DFT results

amorphous S0.65Ge0.21Te0.14 was studied in r2SCAN+rVV10 (remark: a learned potential made the glass; its conductivities tend to be high), where its Cahill-Pohl minimum thermal conductivity at 300 K equals 0.30 W/m·K, its high-temperature limit of the Cahill-Pohl minimum thermal conductivity equals 0.30 W/m·K, its P-wave velocity V_P equals 2.39 km s⁻¹ and its transverse sound velocity equals 1.35 km s⁻¹.